Compound & Symmetry & Theory & Result \\
\hline
cubic Pt₃PdTi₄Ge₄ & No. 215 & DFT-r2SCAN & minimum optical phonon frequency ω_min at the Γ point (imaginary modes negative) 106.8 1/cm \\
hexagonal Co₃Hf₃GeSi₂ & No. 174 & DFT-r2SCAN & ΔH_f -0.71 eV atom⁻¹ \\